G0W0 from r²SCAN run on PdZrS2 (space group No. 156) finished: electron Fermi-surface complexity factor from one-shot GW = 2.9, G0W0 electron effective mass along the lightest direction = 0.99 mₑ, largest principal electron effective mass (G₀W₀) = 2.40 mₑ, assured Fermi surface complexity factor for electrons from G0W0 = 2.8, assured DOS mass m_d* for electrons from G₀W₀ = 2.45 mₑ